Q: What does r2SCAN+rVV10 give for ordered Sr0.5Ca0.5AgBr3 (No. 146)?
A: The m_e* (DOS) is 0.35 m0, the effective conduction band density of states (300 K) is 5.2e+18 cm⁻³, the ΔE to next CB is 2.10 eV, the valence-band hole effective mass is 1.3 m0, the hole DOS mass m_dh is 6.8 m0 and the N_v at 300 K is 4.4e+20 cm⁻³.

Q: What does r2SCAN+rVV10 give for the rubidium thallium indium chloride RbTl2In3Cl6 (No. 12)?
A: The energy spacing of the two uppermost valence bands is 0.24 eV.

Q: What does r²SCAN give for the barium strontium palladium silicide BaSrPdSi3 (No. 69)?
A: The C11 is 146 GPa, the C12 is 32.4 GPa, the C13 is 46.4 GPa, the C22 is 101 GPa, the C23 is 29.6 GPa and the C33 is 140 GPa.

Task: estimate the r2SCAN+U result for the lithium iron fluoride Li2FeF4 (No. 14).
Answer: K_0 87 GPa

Task: estimate the r2SCAN+rVV10 result for the sodium thulium bismuth selenide Na3TmBi2Se6 (No. 12) (remark: 4f levels left out).
Answer: convex hull distance ΔE_hull 4 meV atom⁻¹, density ρ 6.07 g/cm^3 and energy of formation including the spin-orbit interaction -1.186 eV atom⁻¹

Q: What does GGA-PBEsol give for the neutral point defect V_Ga (next to 4 N) in Ga3N2P (No. 119) (30-atom simulation cell)?
A: The electronic density of states near the Fermi level (within about 0.4 eV) is 0.248 states/eV per atom.

Task: estimate the r2SCAN+rVV10 result for a WS2/BiOI van der Waals heterostructure.
Answer: interface binding energy 14.2 meV/Å², interlayer distance 3.59 Å and dipole-induced potential step at the interface 0.0519 eV

Task: estimate the r²SCAN result for C12H4Cl8CrN2 (No. 15).
Answer: E_g (r2SCAN, no SOC) 1.53 eV

Q: What does r2SCAN+SOC give for La6Al2O (Fm-3m) (-0.75% uniaxial strain along [110])?
A: The calculated band gap E_g is 0.0 eV.

Q: What does r²SCAN give for the potassium gold phosphide KAuP2 (No. 15)?
A: The volume per atom is 24 Å^3/atom.

Q: What does HSE give for TiRhCoCd (F-43m)?
A: The K_0 is 186 GPa.

Task: estimate the r²SCAN result for Ca6RuGa2 (P-62m).
Answer: calculated band gap E_g 0.0 eV

Q: What does r²SCAN give for K7SrGd2B15O30 (No. 155)?
A: The ⟨q_Bader⟩(K) is 0.89 e, the ⟨q_Bader⟩(Sr) is 1.68 e, the ⟨q_Bader⟩(Gd) is 2.26 e, the ⟨q_Bader⟩(B) is 2.41 e and the ⟨q_Bader⟩(O) is -1.62 e.

Q: What does HSE06 with spin–orbit coupling give for the bismuth rhenium oxide BiRe2O6 (No. 15)?
A: The Seebeck coefficient S of the undoped material in its most conductive direction at 300 K is -6 uV/K, the Seebeck coefficient S of the undoped material in its most conductive direction at 600 K is -4 uV/K, the Seebeck coefficient S of the undoped material in its most conductive direction at 900 K is 3 uV/K, the intrinsic S at T = 300 K along the principal axis with the second-largest σ is -17 uV/K, the intrinsic S at T = 600 K along the principal axis with the second-largest σ is -24 uV/K and the intrinsic S at T = 900 K along the principal axis with the second-largest σ is -20 uV/K.

Q: What does MACE-MPA-0 (machine-learned potential) give for Mg2Zn2Cd2S4TeSe (No. 8) ((2+2) SL)?
A: The ΔE_f is -0.8 eV atom⁻¹.

Task: estimate the r²SCAN result for RbCuNb3Cl9 (P-1).
Answer: electric field gradient V_zz at Rb -1.21 ×10²¹ V/m², electric field gradient asymmetry η at the rubidium nucleus 0.37, Rb quadrupolar coupling constant C_Q (absolute value) 3.91 MHz, highest-frequency Rb NQR line 2.00 MHz, electric field gradient V_zz at Cu 2.34 ×10²¹ V/m² and electric field gradient asymmetry η at the copper nucleus 0.80